Computed values

DFT-PBEsol run on rhombohedral Ba₂Pt₃ (R3̄m) finished: unit cell volume (hexagonal axes, Z = 3) = 409.3 Å³
PBEsol+D3(BJ) run on normal spinel magnesium orthostannate (Fd3̄m) finished: volume of the conventional unit cell (56 atoms) = 619.9 Å³, volume per atom = 11.07 Å³
PET-MAD-S 1.6 (machine-learned potential) run on cubic K₃TeF (Pm3̄m) finished: volume of the unit cell = 143.1 Å³, number of formula units Z = 1
WC run on Mo2BC (Amm2) finished: unit cell volume (8 atoms) = 79.54 Å³
DFT (LDA) run on RhCu2Al4 (Cmmm) finished: unit cell volume = 194.2 Å³, number of atoms in the cell = 14, volume per atom = 13.87 Å³
DFT-HSE06 run on monoclinic LiMnBr₄ (P2₁/c) finished: unit cell volume (12 atoms) = 314.9 Å³, volume per atom = 26.24 Å³
DFT-r2SCAN run on orthorhombic CaRhAl₄ (Pmma) finished: volume of the conventional unit cell = 220.4 Å³, number of atoms in the cell = 12
optB88-vdW run on tetragonal HfPdZnSi₂ (I4̄m2) finished: conventional cell volume (10 atoms) = 156.3 Å³, volume per atom = 15.63 Å³